Simulation summary

Hf2ZrScNb4 (Cmm2), Cmm2 order with 67% unlike pairs by hybrid DFT (HSE06) (remark: doubtful: it includes the strain energy of another functional's geometry) => energy of formation 0.1 eV/atom
CuNiPuO6 (P42nm) by r²SCAN+U => energy of formation -1.5 eV/atom
tetragonal Ta<sub>4</sub>GeB (P4/mcc) by DFT (r2SCAN) => energy of formation -0.5 eV/atom
tetragonal AlNi<sub>12</sub>As<sub>3</sub> (P4/mmm) by SevenNet-0 (machine-learned potential) => energy of formation -0.2 eV/atom
tetragonal ZrAu<sub>4</sub>S<sub>4</sub> (I-42m) by hybrid DFT (HSE06) => energy of formation -0.4 eV/atom
Sc2FeSi2 (C2/m) by DFT (r2SCAN) => energy of formation -0.7 eV/atom
D022 NbAl3 (I4/mmm) by revPBE => energy of formation -0.4 eV/atom
monoclinic FeSe<sub>2</sub>O<sub>5</sub> (C2/c) by r²SCAN+U => energy of formation -1.1 eV/atom
monoclinic RuAmSr<sub>2</sub>O<sub>6</sub> (P2<sub>1</sub>/c) by DFT (r2SCAN) => energy of formation -2.6 eV/atom
triclinic CoRe<sub>2</sub>O<sub>8</sub>·4H<sub>2</sub>O (P-1) by r²SCAN+U+rVV10 => energy of formation -1.4 eV/atom
trigonal W<sub>3</sub>V<sub>2</sub>TaC<sub>3</sub> (P3m1) by rSCAN => energy of formation -0.4 eV/atom
tetragonal MgK<sub>3</sub>P (P4/nmm) by DFT (r2SCAN) => energy of formation -0.4 eV/atom
orthorhombic FeLaSi<sub>2</sub> (Cmcm) by DFT (r2SCAN) => energy of formation -0.6 eV/atom
monoclinic AgCeCl<sub>5</sub> (C2/c) by r²SCAN+rVV10 => energy of formation -1.8 eV/atom
YZrGe4 (Amm2) by DFT (r2SCAN) => energy of formation -0.7 eV/atom
hexagonal NH<sub>4</sub>MnBr<sub>3</sub> (P6<sub>3</sub>) by r²SCAN+U+rVV10 => energy of formation -0.8 eV/atom
tetragonal Sn<sub>5</sub>Co<sub>4</sub>Fe (P4/mmm) by PET-OMat-S (machine-learned potential) => energy of formation 0.2 eV/atom
orthorhombic GaFeGe (Fddd) by DFT (r2SCAN) => energy of formation 0.0 eV/atom
cubic Ti<sub>2</sub>C by SCAN (remark: doubtful: it includes the strain energy of another functional's geometry) => energy of formation -0.8 eV/atom
monoclinic Sc<sub>2</sub>NiO<sub>5</sub> (P2<sub>1</sub>/m) by r²SCAN+U => energy of formation -2.5 eV/atom
monoclinic SnTi<sub>3</sub>O<sub>8</sub> (P2) by DFT (r2SCAN) => energy of formation -2.9 eV/atom
orthorhombic MoYB<sub>4</sub> (Pbam) by hybrid DFT (HSE06) => energy of formation -0.7 eV/atom
tetragonal MnZrSb (P4/nmm) by N12 => energy of formation -0.5 eV/atom
calciborite (CaB<sub>2</sub>O<sub>4</sub>) by DFT (r2SCAN) => energy of formation -2.9 eV/atom; vs lab value: CaB2O4 (Pbcn): formation enthalpy = -2031 kJ/mol (298 K)
orthorhombic ThGe<sub>2</sub> (Cmmm) by DFT (r2SCAN) => energy of formation -0.7 eV/atom
orthorhombic CrHoO<sub>3</sub> by r²SCANh => energy of formation -3.3 eV/atom
tetragonal InTi<sub>4</sub>Ge<sub>7</sub> (I-4m2) by DFT (r2SCAN) => energy of formation -0.4 eV/atom
orthorhombic Ta<sub>3</sub>ZrGe<sub>2</sub> (Fmm2) by PET-OMAD-S (machine-learned potential) => energy of formation -0.5 eV/atom
orthorhombic Al<sub>3</sub>GaIrCa (Pmma) by DFT (r2SCAN) => energy of formation -0.6 eV/atom
orthorhombic CdPb<sub>2</sub>S<sub>3</sub> (Cmcm) by DFT-LDA (remark: doubtful: it includes the strain energy of another functional's geometry) => energy of formation -0.6 eV/atom
InGa3N2As2 (R3m) by r²SCAN+D3(BJ) (remark: doubtful: it includes the strain energy of another functional's geometry) => energy of formation -0.1 eV/atom
orthorhombic TiNbTa (Imma) by DFT (PBEsol) => energy of formation 0.1 eV/atom